DFT results

At the DFT-r2SCAN level, Hf2Mo2N (P4/nmm, #129) shows a magnetic moment per atom of 0.00 Bohr magnetons per atom. At the DFT-r2SCAN level, Nb7S8 (P3m1, #156) (remark: the magnetic order is undecided) shows a magnetic moment per atom of 0.00 Bohr magnetons per atom. According to r2SCAN+U, Ba4Ni5Si4O20 (C2/m) has a magnetic moment per atom of 0.00 Bohr magnetons per atom. According to r2SCAN+rVV10, C3H5Cl3MnN2 (C2/c, #15) has a magnetic moment per atom of 0.00 Bohr magnetons per atom. According to DFT (LDA), Mn2CuPdNi2 (P4/mmm, #123) (at p = 4 GPa) has a magnetic moment per atom of 1.45 Bohr magnetons per atom. According to DFT-r2SCAN, Cu2TiO5 (C2/m) has a magnetic moment per atom of 0.00 Bohr magnetons per atom. At the r2SCAN+rVV10 level, α-triniobium octabromide shows a magnetic moment per atom of 0.00 Bohr magnetons per atom. According to r2SCAN+U, BaCu2(PO4)2·H2O (P212121) has a magnetic moment per atom of 0.00 Bohr magnetons per atom. According to DFT-r2SCAN, Sr6Ge (Cmmm, #65) has a magnetic moment per atom of 0.30 Bohr magnetons per atom. According to DFT-r2SCAN, Ti4NiBi2 (I4/mcm, #140) has a magnetic moment per atom of 0.00 Bohr magnetons per atom. According to DFT-r2SCAN, Y2TaPt4Ga3 (P-4m2, #115) has a magnetic moment per atom of 0.06 Bohr magnetons per atom. At the DFT-r2SCAN level, MnGeOS (P4/nmm, #129) shows a magnetic moment per atom of 0.00 Bohr magnetons per atom. According to r2SCAN+rVV10, Ga(CO3)F (P21/c) has a magnetic moment per atom of 0.00 Bohr magnetons per atom. According to DFT-PBEsol, perovskite-type Mn4C (Pm-3m) (remark: doubtful) has a magnetic moment per atom of 0.03 Bohr magnetons per atom. At the DFT-r2SCAN level, Mo2Fe3Ge (R-3m, #166) shows a magnetic moment per atom of 1.29 Bohr magnetons per atom. At the DFT-r2SCAN level, U2Ta3Ge4 (Pnma, #62) shows a magnetic moment per atom of 0.00 Bohr magnetons per atom.